First-principles data

Within DFT (r2SCAN), Ba3LaAu4 (P4/mmm) is found to have a theoretical electronic band gap E_g with SOC included of 0.00 eV.
Within r²SCAN+rVV10, PbTe3 (P4/mmm) is found to have a theoretical electronic band gap E_g with SOC included of 0.00 eV.
Within r²SCANh, Li7Nb7WO24 (R3) is found to have a theoretical electronic band gap E_g with SOC included of 5.06 eV, a crystal density of 4.70 g/cm^3 and a decomposition energy (negative if stable) of 45 meV/atom.
Within DFT (r2SCAN), NiPt15Zn4 (P4/mmm) is found to have a theoretical electronic band gap E_g with SOC included of 0.00 eV.